First-principles data

ScAlSe3 (space group Pnma, No. 62) was studied in r2SCAN+rVV10 shifted to the HSE06 gap, where its calculated onset above band gap equals 0.23 eV, its onset of direct absorption at 10 per μm equals 3.00 eV, its direct absorption at 589 nm equals 0.00 per μm and its efficiency of an ideal solar cell 0.5 μm thick by direct absorption equals 6.0 %.
Ag(OH)F (space group P212121, No. 19) was studied in r2SCAN shifted to the HSE06 gap, where its calculated onset above band gap equals 0.08 eV, its onset of direct absorption at 10 per μm equals 1.81 eV, its direct absorption at 589 nm equals 20 per μm and its efficiency of an ideal solar cell 0.5 μm thick by direct absorption equals 25.7 %.
Within r2SCAN+U shifted to the HSE06 gap, BaV2F7 (space group P21/c) is found to have a calculated onset above band gap of 0.01 eV, an onset of direct absorption at 10 per μm of 1.04 eV, a direct absorption at 589 nm of 0.00 per μm and an efficiency of an ideal solar cell 0.5 μm thick by direct absorption of 18.1 %.
Within r2SCAN shifted to the HSE06 gap, AuTeO4 (space group C2/m) is found to have a calculated onset above band gap of 0.06 eV, an onset of direct absorption at 10 per μm of 3.44 eV, a direct absorption at 589 nm of 3.9 per μm and an efficiency of an ideal solar cell 0.5 μm thick by direct absorption of 29.0 %.
KCeTe4 (space group P4/nbm, No. 125) was studied in r2SCAN+rVV10 shifted to the HSE06 gap, where its calculated onset above band gap equals 0.84 eV, its onset of direct absorption at 10 per μm equals 1.85 eV, its direct absorption at 589 nm equals 1.7 per μm and its efficiency of an ideal solar cell 0.5 μm thick by direct absorption equals 11.3 %.
Within r2SCAN+rVV10 shifted to the HSE06 gap, CsTl2U3S8 (space group Cm, No. 8) is found to have a calculated onset above band gap of 0.06 eV, an onset of direct absorption at 10 per μm of 1.56 eV, a direct absorption at 589 nm of 7.5 per μm and an efficiency of an ideal solar cell 0.5 μm thick by direct absorption of 29.7 %.
Ca4RuN4 (space group P-1, No. 2) was studied in r2SCAN shifted to the HSE06 gap, where its calculated onset above band gap equals 0.30 eV, its onset of direct absorption at 10 per μm equals 1.24 eV, its direct absorption at 589 nm equals 39 per μm and its efficiency of an ideal solar cell 0.5 μm thick by direct absorption equals 22.0 %.
Within r2SCAN shifted to the HSE06 gap, SrAl2C2 (space group P-3m1) is found to have a calculated onset above band gap of 1.02 eV, an onset of direct absorption at 10 per μm of 2.22 eV, a direct absorption at 589 nm of 0.00 per μm and an efficiency of an ideal solar cell 0.5 μm thick by direct absorption of 8.5 %.
Within r2SCAN shifted to the HSE06 gap, RbAcPtO3 (space group C2/m, No. 12) is found to have a calculated onset above band gap of 1.43 eV, an onset of direct absorption at 10 per μm of 3.83 eV, a direct absorption at 589 nm of 0.00 per μm and an efficiency of an ideal solar cell 0.5 μm thick by direct absorption of 1.0 %.
Within r2SCAN shifted to the HSE06 gap, Chevrel-phase ThMo6S8 is found to have a calculated onset above band gap of 0.19 eV, an onset of direct absorption at 10 per μm of 1.69 eV, a direct absorption at 589 nm of 22 per μm and an efficiency of an ideal solar cell 0.5 μm thick by direct absorption of 26.2 %.
Within r2SCAN+rVV10 shifted to the HSE06 gap, AgOsCl5 (space group C2/c, No. 15) is found to have a calculated onset above band gap of 0.00 eV, an onset of direct absorption at 10 per μm of 1.90 eV, a direct absorption at 589 nm of 8.5 per μm and an efficiency of an ideal solar cell 0.5 μm thick by direct absorption of 26.9 %.
Within r2SCAN+rVV10 shifted to the HSE06 gap, SrGdAuSe3 (space group Cmcm, No. 63) is found to have a calculated onset above band gap of 0.20 eV, an onset of direct absorption at 10 per μm of 2.91 eV, a direct absorption at 589 nm of 0.69 per μm and an efficiency of an ideal solar cell 0.5 μm thick by direct absorption of 18.5 %.
Within r2SCAN+U+rVV10 shifted to the HSE06 gap, Rb3Ti2Cl9 (space group Cmc21, No. 36) is found to have a calculated onset above band gap of 0.17 eV, an onset of direct absorption at 10 per μm of 4.71 eV, a direct absorption at 589 nm of 0.00 per μm and an efficiency of an ideal solar cell 0.5 μm thick by direct absorption of 6.8 %.
C3H12Ga2N2Se7 (space group P21, No. 4) was studied in r2SCAN+rVV10 shifted to the HSE06 gap, where its calculated onset above band gap equals 0.15 eV, its onset of direct absorption at 10 per μm equals 3.36 eV, its direct absorption at 589 nm equals 0.00 per μm and its efficiency of an ideal solar cell 0.5 μm thick by direct absorption equals 8.8 %.
Within r2SCAN+rVV10 shifted to the HSE06 gap, K2LaNpS4 (space group P2/m, No. 10) is found to have a calculated onset above band gap of 0.31 eV, an onset of direct absorption at 10 per μm of 2.53 eV, a direct absorption at 589 nm of 0.53 per μm and an efficiency of an ideal solar cell 0.5 μm thick by direct absorption of 17.6 %.
RbMnAuCl6 (space group C2, No. 5) was studied in r2SCAN+U+rVV10 shifted to the HSE06 gap, where its calculated onset above band gap equals 0.05 eV, its onset of direct absorption at 10 per μm equals 2.85 eV, its direct absorption at 589 nm equals 3.1 per μm and its efficiency of an ideal solar cell 0.5 μm thick by direct absorption equals 19.1 %.